First-principles data

RbGdSe2 in R-3m by HISS (remark: other calculations of this phase find no net moment) → magnetic moment per formula unit 7.0 μB
orthorhombic Ca2Si in No. 62 by r2SCAN meta-GGA → net moment 0.00 μB/formula unit
cubic Ag2CdSc in No. 225 by r2SCAN meta-GGA → magnetic moment 0.00 μB per formula unit
monoclinic IrSe5Y2 in No. 8 by r2SCAN+rVV10 → magnetic moment 0.00 μB/formula unit
tetragonal Al2InMn in No. 139 by WC (remark: other calculations of this phase find no net moment) → net magnetic moment 1.92 μB per formula unit
monoclinic Bi3Fe2O9Ru in No. 12 by DFT (PBEsol) (remark: another spin order may be lower) → total spin moment 6.73 μB per formula unit
tetragonal Ni6SbTe2 in No. 119 by r2SCAN+rVV10 → total spin moment per formula unit 0.00 μB
trigonal As2FeGaO8 in No. 154 by r2SCAN+U (remark: the magnetic order is undecided) → magnetic moment 1.67 μB per formula unit
Heusler Fe2SnV by PBE0 (remark: in its own antiferromagnetic order) → total spin moment 0.00 μB per formula unit
Hf3SiC in Cmcm by r2SCAN meta-GGA → total spin moment per formula unit 0.00 μB
monoclinic MnNiS2Se2 in No. 8 by HSE06 hybrid DFT (remark: doubtful; another spin order may be lower) → net magnetic moment 2.62 μB/formula unit
cubic Ba2MoO6Y in No. 225 by r2SCAN meta-GGA → magnetic moment 1.0 μB/formula unit
Nb2CoIr3 in R-3m by DFT (PBEsol) (remark: another spin order may be lower) → M_tot per f.u. 0.56 Bohr magnetons
orthorhombic F2MnO2Zn in No. 65 by HSE06 hybrid DFT (remark: another spin order may be lower) → total spin moment 3.0 μB/formula unit
monoclinic BRhY in No. 15 by r2SCAN meta-GGA → net magnetic moment 0.00 μB per formula unit
K2Pu2ZrSe6 in C2/m by r2SCAN+rVV10 → magnetic moment 10.00 μB/formula unit
β-Ga2Se3 by r2SCAN+rVV10 → net magnetic moment 0.00 μB/formula unit
Na3YV2O8 in P-3m1 by r2SCAN+rVV10 → net magnetic moment 0.00 μB per formula unit
triclinic As2CaNiO7 in No. 2 by r2SCAN+U → net magnetic moment 0.00 μB per formula unit
L10 FeNi in P4/mmm by MS2 → magnetic moment 3.41 μB/formula unit
Be2HfF8 in I-4 by r2SCAN meta-GGA → net moment 0.00 μB/formula unit
RaAu2SiS4 in I222 by r2SCAN meta-GGA → magnetic moment 0.00 μB/formula unit
tetragonal BiO8P2Tl in No. 82 by r2SCAN meta-GGA → net magnetic moment 0.00 μB/formula unit
hexagonal FeIr3 in No. 194 by optPBE-vdW (remark: not the ground state) → total spin moment 2.53 μB/formula unit